Calculated properties

Calculations on monoclinic LaSc$_2$ (C2/m, monoclinic) with r²SCAN yield a mean Bader charge (La) of -0.01 e and a mean Bader charge (Sc) of 0.09 e.

With r²SCAN, we obtain for monoclinic Ca$_2$AuZn$_3$ (Cm, monoclinic) a lattice constant a of 10.48 Å, a lattice constant b of 4.523 Å, a lattice constant c of 7.320 Å, a density of 6.250 g/cm³, a mean distance to the nearest neighbour of 2.773 Å and a mean distance from Ca to its 16 nearest neighbours of 3.347 Å.

Calculations on monoclinic Ca$_2$Pt$_2$Bi (C2/c, monoclinic) with r²SCAN yield an electrons per atom (filled shells, Pt 5d) of 9.3, a band centre from the Fermi level (filled shells, Pt 5d) of -3.09 eV, an electrons per atom (filled shells, Bi 6s) of 1.8, a band centre from the Fermi level (filled shells, Bi 6s) of -11.52 eV, an electrons per atom (filled shells, Bi 6p) of 4.0 and a band centre from the Fermi level (filled shells, Bi 6p) of -3.30 eV.

With r²SCAN+U+rVV10, we obtain for monoclinic RbTiVBr$_6$ (C2/c, monoclinic) an energy above hull of 40 meV/atom and a density of 3.68 g/cm³.

Calculations on tetragonal ScGeTaO$_6$ (P4$_2$nm, tetragonal) (evaluated at temperature T = 600 K) with r²SCAN yield a cubic forces at classical thermal displacements percent of harmonic of 19, a four phonon percent of heat carrying phonons scattering of 8 and a tunnelling percent of conductivity of 17.

Calculations on trigonal Ag$_5$HgSbO$_6$ (P$\bar{3}$1c, trigonal) with r²SCAN yield a states at the Fermi level per eV per atom of its element (Ag 4d) of 0.027, a states at the Fermi level per eV per atom of its element (Hg 5d) of 0.014, a states at the Fermi level per eV per atom of its element (Sb 5s) of 0.001, a states at the Fermi level per eV per atom of its element (Sb 5p) of 0.001 and a states at the Fermi level per eV per atom of its element (O 2p) of 0.032.

Calculations on C10H4Br4N2 (Cc) (at 2 GPa) with PET-MAD-S 1.6+D3(BJ) (machine-learned potential) (remark: without LO-TO splitting) yield a highest zone-center phonon of 3238 cm-1.

With GAM, we obtain for $\mathrm{Au_{Co}}$ (site 1 of 3) in monoclinic Co$_3$NiP$_4$ (Pm, monoclinic) (sublattice concentration 1/12) a density of states within about 0.4 eV of the Fermi level of 0.544 states/eV per atom.

Calculations on trigonal ordered CuTe$_{0.2}$S$_{0.8}$ (P$\bar{3}$m1, trigonal) with r²SCAN+rVV10 yield a magnetic moment of 0.00 μB/atom.

Calculations on InSn5 (Cmmm) with r²SCAN yield a states at the Fermi level per eV per atom of its element (In 5s) of 0.15, a states at the Fermi level per eV per atom of its element (In 5p) of 0.30, a states at the Fermi level per eV per atom of its element (Sn 5s) of 0.082 and a states at the Fermi level per eV per atom of its element (Sn 5p) of 0.45.

Calculations on rhombohedral Ni$_3$CuSi$_6$ (R$\bar{3}$m, rhombohedral) with r²SCAN yield an absorption of a small sphere in water (400 to 700 nm) of 13 μm²/μm³ and an absorption of a small sphere in water (700 to 1350 nm) of 6.2 μm²/μm³.

With r²SCAN+rVV10 with HSE06 band edges, we obtain for $\mathrm{Al_{Mg}}$ in orthorhombic MgMoTeO$_6$ (P2$_1$2$_1$2, orthorhombic) (remark: further charges may be stable) a transition level above valence band (+1/0) of 3.18 eV and a transition level below conduction band (+1/0) of 1.01 eV.